Simulation summary

At the TASK level, Zn3PI3 in Pm shows an electron band mass of 0.24 m₀.
At the r2SCAN level, tetragonal Mg3Ag2Sn in P4/mmm shows a mean Bader effective charge QB of Mg of 1.53 e, a mean Bader effective charge QB of Ag of -1.68 e and a mean Bader effective charge QB of Sn of -1.23 e.
According to r2SCAN+rVV10, monoclinic CsRb2K2P4 in C2/m has a valence-band separation Ev1 − Ev2 within the VBM spin channel of 0.50 eV.
At the r2SCAN level, orthorhombic La3InTe6 (110) in Cmc21 shows a valence band maximum below the vacuum level of 4.77 eV.
According to r2SCAN, Ti2RuPdSb2 in I-42d has an energy above hull (E_hull) of 0.0 meV per atom, a cohesive energy per atom of 4.87 eV atom⁻¹, a mass per unit volume of 7.84 g/cc and an E_form (SOC) of -0.725 eV atom⁻¹.
According to r2SCAN+SOC, rhombohedral Ta3Mo2 in R-3m has a computed energy gap of 0.00 eV.
At the r2SCAN level, monticellite (calcium magnesium orthosilicate) in Pnma shows a largest eigenvalue of κ_lat (r2SCAN, phonon BTE, T = 300 K) of 7.71 W/(m K).
At the r2SCAN level, trigonal Mg3Zn8In in P3m1 shows a mean Bader effective charge QB of Mg of 1.56 e, a mean Bader effective charge QB of Zn of -0.57 e and a mean Bader effective charge QB of In of -0.11 e.
According to r2SCAN+rVV10, orthorhombic Sr3ZnAl in Cmcm has an absorption cross section per particle volume (C_abs/V) for a small sphere immersed in water, 400 to 700 nm of 37 μm²/μm³ and an absorption cross section per particle volume (C_abs/V) for a small sphere immersed in water, 700 to 1350 nm of 7.0 μm²/μm³.
According to r2SCAN+rVV10 shifted to the HSE06 gap, orthorhombic ordered Cs0.5Li0.5NdS2 in Cmcm (remark: 4f levels left out) has a computed optical absorption onset relative to Eg of 0.44 eV, a direct absorption onset at α = 10 μm⁻¹ of 3.51 eV, an absorption coefficient at 589 nm from direct transitions of 0.00 per μm and a maximum theoretical PV efficiency for a 0.5-micrometer-thick absorber (direct absorption only) of 3.5 %.
According to GAM, a neutral Sc self-interstitial in orthorhombic ScNiSi3 in Cmmm (50-site supercell, all Δμ = 0 relative to the elemental phases) (remark: doubtful: it includes the strain energy of another functional's geometry) has an E_f of -1.16 eV.
According to DD-RSH-CAM, a S vacancy in orthorhombic LaInS3 in Pnma (Wyckoff 4c, x = 0.35, y = 0.25, z = 0.51) (remark: further charges may be stable) has a charge-state transition level (0/2+) referenced to the VBM of 1.58 eV and a charge-state transition level (0/2+) under the CBM of 0.38 eV.
At the r2SCAN level, monoclinic aluminium oxide in P2/c shows a hole mass along the a-axis of 1.7 m₀ and an effective mass of holes in the b direction of 1.7 m₀.
According to r2SCAN+rVV10, orthorhombic CaInSnBi in Pmmm has a first-neighbor distance r(Ca–Bi) of 3.32 Å and a first-neighbor distance r(In–Sn) of 3.32 Å.
According to r2SCAN, orthorhombic ordered In0.8Ga0.2As0.2Sb0.8 in Imm2 (under biaxial strain of -1.6% in the (001) plane) (remark: doubtful) has an elastic strain energy of 3.812 meV per atom.
At the r2SCAN level, tetragonal La2Ir4ZnGe3 in P-4m2 shows an ωp of 3.55 eV, a Fermi velocity vF (rms) of 3.84 ×10⁵ m/s, an electrical resistivity times electron MFP of 16.6 ×10⁻¹⁶ Ω m², a minimum plasma frequency of 2.81 eV, a ħω_p (max) of 3.87 eV and a ρλ product along the best axis of 15.0 ×10⁻¹⁶ Ω m².
According to r2SCAN, rhombohedral Sc8As3PSe4 in R-3m has a spectral width of the indefinite-permittivity range of 0.00 eV and an average interband dielectric loss factor ε″ over the 800–2500 nm band of 4.2.
According to r2SCAN+U, K2Ni3F8 in C2/m has a ΔHf of -2.53 eV atom⁻¹.
According to r2SCAN, orthorhombic Ti2GaSi3 in Pmma has a mass per unit volume of 4.73 g/cc, a formation energy ΔEcp relative to the most competing phases of 44 meV per atom, a cohesive energy per atom of 4.86 eV atom⁻¹ and a density of states at the Fermi energy of 0.36 per eV per atom.
According to r2SCAN, monoclinic Sc5HfC4 in C2/m has a net spin magnetisation including spin-orbit coupling of 1.09 μB per formula unit.
At the r2SCAN level, hexagonal V4GaC2S in P-6m2 shows a CIELAB lightness L* of 77, an a* value of -2, a CIE 1976 b* coordinate of 3 and a C* (CIELAB color) of 4.
According to r2SCAN, tetragonal AgGa5S8 in P-42m has a ratio of bulk to shear moduli (K/G) of 1.92, a longitudinal sound velocity of 4.41 km/s, a transverse sound velocity of 2.44 km/s, a Debye velocity of 2.72 km/s, a θ_Debye of 290 K and a minimal lattice thermal conductivity (k_min) of 0.66 W/(m K).
According to r2SCAN, cubic K2LiCdF6 in Fm-3m has a wavelength of the dip in reflectivity of 650 nm and a dip reflectivity R_dip of 1 %.
According to BLYP, Cr substituting for Sn in a sheet of WSnS4 (sublattice concentration 1/6) (remark: doubtful) has a DOS near EF (about ±0.4 eV) of 0.357 states/eV per atom.
According to r2SCAN, LaMg9Ga3 in C2/m has a V/N of 21.6 Å³/atom.
At the r2SCAN+U level, monoclinic Y2CoPdO6 in P21/c shows a K0 of 184 GPa.
At the r2SCAN level, tetragonal Cr2Ni9Sb in P4/mmm shows a Sb 5p electron count per atom (filled states) of 3.6 and an occupied Sb 5p band centre relative to EF of -5.48 eV.
According to r2SCAN+U, beta-copper divanadate in C2/c has a computed lowest direct bandgap of 2.25 eV.
At the r2SCAN+rVV10 level, monoclinic Cs2Tl2Te2Se in C2/m shows an occupied Te 5s band centre relative to EF of -10.62 eV, a Te 5p electron count per atom (filled states) of 4.6, an occupied Te 5p band centre relative to EF of -1.83 eV, a Se 4p electron count per atom (filled states) of 4.8 and an occupied Se 4p band centre relative to EF of -1.79 eV.
According to HSE06, Cd2GeSiAs2P2 in C2 (remark: doubtful: it includes the strain energy of another functional's geometry) has a ΔE_mix vs. I-4 Cd2GeSiP4 and I-4 Cd2GeSiAs4 of 6.281 meV per atom.
According to r2SCAN+rVV10, orthorhombic C13H11ClCuN3 in Cmc21 has a ΔE(VB1–VB2) of 0.15 eV.
According to optPBE-vdW, the (001) surface of Pb8Te in I4/mmm (10.0 Å film) has a work function Φ of 4.00 eV.